Compound & Space group & Method & Inverse range of the screening [Å⁻¹] \\
\hline
Cu2ZnGeSe2S2 & Pmn21 & a fit to the RPA's screening (on r2SCAN's bands) & 1.25 \\
trigonal Pb2Bi2Se5 & P-3m1, no. 164 & a fit to the RPA's screening (on r2SCAN's bands) & 1.17 \\
triclinic Y4Al4O11 & P1, no. 1 & a fit to the RPA's screening (on r2SCAN's bands) & 1.44 \\
hexagonal Na6BeO4 & P63mc, no. 186 & a fit to the RPA's screening (on r2SCAN's bands) & 1.27 \\